Calculated properties

1. Be₂GeSiP₄ in I4̄, substitutional Al on the Si site: r2SCAN with HSE06 band edges transition level above valence band (0/-1) 0.06 eV, transition level below conduction band (0/-1) 1.52 eV